Simulation summary

SrAl(PO4)2 (#164) by DFT (r2SCAN) (remark: has imaginary modes; without LO-TO splitting) => highest Γ-point phonon frequency 1084 1/cm
CaCu2O3 (Pmmn), -3% uniaxial strain along [100] by HISS => theoretical E_gap 0.0 eV
CoAuS2 (#166), holes by r2SCAN with spin–orbit coupling (remark: The undoped crystal's own electrons and holes change the coefficient by 10 μV/K or more up to 10¹⁹ per cm³ at 600 K and up to 10²⁰ at 900 K, and the second set's often at heavier doping and lower temperature too. Those values, of which some even have their sign reversed, hang on the gap, and on giving electrons and holes the same relaxation time. r2SCAN usually makes a gap too narrow. HSE06 gives these bands a gap of 1.19 eV) => absolute Seebeck coefficient S(T = 300 K) at doping level N = 1e+18 cm⁻³ 498 μV/K, absolute Seebeck coefficient S(T = 300 K) at doping level N = 1e+19 cm⁻³ 304 μV/K, absolute Seebeck coefficient S(T = 300 K) at doping level N = 1e+20 cm⁻³ 143 μV/K, absolute Seebeck coefficient S(T = 300 K) at doping level N = 1e+21 cm⁻³ 55 μV/K
Al4GeC2 (#227) by DFT (r2SCAN) => theoretical E_gap 0.8 eV
Fe3Rh4Ga (P4/mmm) by DFT (r2SCAN) => d_NN(Fe–Rh) 2.59 Å, d_NN(Rh–Ga) 2.59 Å
bilayer NbFeTe4 by r2SCAN+rVV10 (remark: this method failed a lab check: work of separation) => work of separation 0.369 J m-2
Cd4BeTe5 (I-4) by DFT (r2SCAN) (remark: signs depend on the cell's orientation) => second harmonic generation (SHG) coefficient d14 39.9 pm/V, second harmonic generation (SHG) coefficient d31 31.4 pm/V
NiMoO4 (#14) by r2SCAN+U => band gap pressure coefficient -16.5 meV/GPa, theoretical change in band gap per unit volumetric strain 1.45 eV, normalized volume derivative of the magnetic moment, (V/M)(dM/dV) 0.07, incompressibility K 88.2 GPa
CsCdMnCl6 (#5) by hybrid DFT (HSE06) => theoretical E_gap 2.0 eV
ordered Sc0.25Al0.75N (#38), -0.8% uniaxial strain along [010] by DFT (r2SCAN) => length of lattice vector a 3.171 Å, unit cell dimension b 6.338 Å, lattice parameter c 9.063 Å, D_calc 3.317 g/cm3, mean nearest-neighbor separation 1.913 Å, d_min(Sc–first shell) 2.022 Å
Mg4RhPd2Ag (R-3m) by WC => atomic volume 16 Å³ per atom
NaMgNpBr6 (#163) by r2SCAN+U => ΔE_f -1.8 eV/atom
W3MoS8 (P-6m2) by r2SCAN+rVV10 => average phonon frequency of the W atoms 177 1/cm, average phonon frequency of the Mo atoms 247 1/cm, average phonon frequency of the S atoms 334 1/cm
CeNiBeSi2 (#119) by DFT (r2SCAN) => d_NN(Be–Si) 2.32 Å, d_NN(Ni–Si) 2.32 Å, d_NN(Ce–Si) 3.07 Å
Ba4Cu (#221), on the lattice of Ba4Pt by DFT-PBEsol => wavenumber of the lowest-lying optical phonon at the Brillouin zone centre (negative if imaginary) 38.17 1/cm
junction between In0.375Ga0.625As0.9375Sb0.0625 and AlSb0.3125As0.6875, strained to InAs0.6875P0.3125 (110) by HSE06 with spin–orbit coupling => ΔE_c (AlSb0.3125As0.6875 relative to In0.375Ga0.625As0.9375Sb0.0625) 1.11 eV, ΔE_v (In0.375Ga0.625As0.9375Sb0.0625 relative to AlSb0.3125As0.6875) 0.189 eV, theoretical band gap E_g of In0.375Ga0.625As0.9375Sb0.0625 0.131 eV, theoretical band gap E_g of AlSb0.3125As0.6875 1.43 eV